DFT results

GdPaTe₄ (Imm2) by r2SCAN+rVV10 -> unit cell volume (Z = 2) 364.8 Å³
InGaPSb (Pmm2) by PBEsol+D3(BJ) -> unit cell volume 104.3 Å³, number of formula units Z 1
Y₄OSe₃ (I4/mmm) by r²SCAN -> unit cell volume 349.9 Å³, number of formula units Z 2
Nb₂WPt (Immm) by r²SCAN -> unit cell volume 134.5 Å³, number of atoms in the cell 8
TaVAuC (P3̄m1) by r²SCAN -> unit cell volume 110.1 Å³, number of formula units Z 2
NaRhS₂ (P3̄m1) by HSE -> unit cell volume (4 atoms) 70.76 Å³
AlTi₄W₅ (P4/mmm) by r²SCAN -> unit cell volume 157.4 Å³, number of formula units Z 1
SrTa₄O₁₁ (P6₃22) by GGA-PBEsol -> unit cell volume 417.4 Å³, number of formula units Z 2
NiSi₃P₄ (I4̄2m) by r2SCAN+rVV10 -> unit cell volume 275.5 Å³, number of atoms in the cell 16
Nb₂Pd (Fmmm) by r²SCAN -> unit cell volume (Z = 4) 201.4 Å³
Pb₃P₄ (P4̄3m) by PBEsol+D3 (remark: doubtful: this method may have relaxed the cell to another structure than the given one) -> unit cell volume 166.1 Å³, number of atoms in the cell 7
BaZrS₃ (barium zirconium trisulfide) (R3̄c) by GGA-PBEsol -> unit cell volume (hexagonal axes, Z = 6) 730.0 Å³, volume per atom 24.33 Å³
SnPb₂O₆ (C2/m) by GGA-PBEsol -> unit cell volume (Z = 2) 231.1 Å³
HgCr2Se4 (Fd-3m) by HSEsol -> unit cell volume (56 atoms) 1225 Å³
RuIr4 (R-3m) by PET-OMAD-S (machine-learned potential) -> unit cell volume (hexagonal axes, 15 atoms) 208.6 Å³, volume per atom 13.90 Å³
Mg₆SeSTe₄ (Cm) by GGA-PBEsol (remark: doubtful: it relaxed to a cell whose proportions differ from the given one's by over 8%) -> unit cell volume (24 atoms) 720.4 Å³
RbGaHf₂O₆ (P4/mmm) by GGA-PBEsol -> unit cell volume 143.4 Å³, number of formula units Z 1, volume per atom 14.34 Å³
Sc₄HfTiIr₆ (C2/m) by r²SCAN -> unit cell volume 395.3 Å³, number of formula units Z 2, volume per atom 16.47 Å³
K₅NaP₂ (P6̄m2) by r2SCAN+rVV10 -> unit cell volume 256.8 Å³, number of atoms in the cell 8
Mo₂Mn (I4/mmm) by MACE-MPA-0 (machine-learned potential) (remark: not the ground state) -> unit cell volume 87.44 Å³, number of formula units Z 2
Pt₂NCl (P4̄m2) by GGA-PBEsol -> unit cell volume (Z = 1) 60.02 Å³
Au₂In (P6₃/mmc) by GGA-PBEsol -> unit cell volume (Z = 2) 112.7 Å³, volume per atom 18.78 Å³
In₃Sb (Pmm2) by GGA-PBEsol -> unit cell volume 106.8 Å³, number of atoms in the cell 4
Fe₂TeS₃ (Pm) by r²SCAN -> unit cell volume 114.7 Å³, number of formula units Z 1
Ti3Sn (Cmcm) by HSE03 -> unit cell volume (16 atoms) 282.5 Å³
CeInGa₂I₆ (R3) by r2SCAN+U -> unit cell volume (hexagonal axes) 1324 Å³, number of formula units Z 3
Hf₄NiPd₇Pb₄ (P4̄3m) by GGA-PBEsol -> unit cell volume 284.3 Å³, number of formula units Z 1
LuSc₁₅Ge₁₆O₅₆ (R3̄m) by r²SCAN -> unit cell volume (hexagonal axes, Z = 3) 2672 Å³
NaCd3 (Fm-3m) by PBE+D3+SOC -> unit cell volume (16 atoms) 360.3 Å³
Na₂YAgI₅Br (P1) by GGA-PBEsol -> unit cell volume (Z = 1) 365.6 Å³
La₂Pt₄GaSn₃ (P4̄m2) by r²SCAN -> unit cell volume (10 atoms) 220.0 Å³
AgCu₂SbTe₄ (I4̄2m) by GGA-PBEsol -> unit cell volume (Z = 2) 458.7 Å³